formula  symmetry  functional  unit cell volume [Å³]  number of atoms in the cell
Sc<sub>2</sub>AgGa  No. 123  DFT (PBEsol)  75.13  4